Crystal & Symmetry & Theory & Result \\
\hline
tetragonal InRuCa₂N & P4/mmm & r2SCAN & imaginary part of the interband dielectric function at 0.5 eV 23; imaginary part of the interband dielectric function at 0.75 eV 54; imaginary part of the interband dielectric function at 1 eV 35; imaginary part of the interband dielectric function at 1.25 eV 28; imaginary part of the interband dielectric function at 1.5 eV 29; imaginary part of the interband dielectric function at 2 eV 16 \\
tetragonal ordered BaGa$_{3.5}$Al$_{0.5}$ & P$\bar{4}$m2, tetragonal & r2SCAN & imaginary part of the interband dielectric function at 0.5 eV 40; imaginary part of the interband dielectric function at 0.75 eV 34; imaginary part of the interband dielectric function at 1 eV 22; imaginary part of the interband dielectric function at 1.25 eV 24; imaginary part of the interband dielectric function at 1.5 eV 26; imaginary part of the interband dielectric function at 2 eV 29 \\
monoclinic Mg$_2$AgZn$_6$ & C2/m, monoclinic & r2SCAN & imaginary part of the interband dielectric function at 0.5 eV 107; imaginary part of the interband dielectric function at 0.75 eV 73; imaginary part of the interband dielectric function at 1 eV 55; imaginary part of the interband dielectric function at 1.25 eV 40; imaginary part of the interband dielectric function at 1.5 eV 36; imaginary part of the interband dielectric function at 2 eV 29 \\
tetragonal ordered MgRh$_2$Sn$_{0.5}$Ge$_{0.5}$ & P4/mmm, tetragonal & r2SCAN & imaginary part of the interband dielectric function at 3 eV 12; imaginary part of the interband dielectric function at 5 eV 10 \\
La2MgAl & Fm-3m & r2SCAN & imaginary part of the interband dielectric function at 0.5 eV 16; imaginary part of the interband dielectric function at 0.75 eV 38; imaginary part of the interband dielectric function at 1 eV 39; imaginary part of the interband dielectric function at 1.25 eV 38; imaginary part of the interband dielectric function at 1.5 eV 32; imaginary part of the interband dielectric function at 2 eV 25 \\
tetragonal Ta$_8$Ir & I4/mmm, tetragonal & r2SCAN & imaginary part of the interband dielectric function at 0.5 eV 134; imaginary part of the interband dielectric function at 0.75 eV 48; imaginary part of the interband dielectric function at 1 eV 34; imaginary part of the interband dielectric function at 1.25 eV 31; imaginary part of the interband dielectric function at 1.5 eV 29; imaginary part of the interband dielectric function at 2 eV 23 \\
monoclinic Ca$_8$Pd$_2$Sb & C2/m, monoclinic & r2SCAN & imaginary part of the interband dielectric function at 3 eV 6.1; imaginary part of the interband dielectric function at 5 eV 4.0 \\
monoclinic Ta$_5$Ru$_6$In & P2/m, monoclinic & r2SCAN & imaginary part of the interband dielectric function at 0.5 eV 70; imaginary part of the interband dielectric function at 0.75 eV 39; imaginary part of the interband dielectric function at 1 eV 27; imaginary part of the interband dielectric function at 1.25 eV 24; imaginary part of the interband dielectric function at 1.5 eV 26; imaginary part of the interband dielectric function at 2 eV 26 \\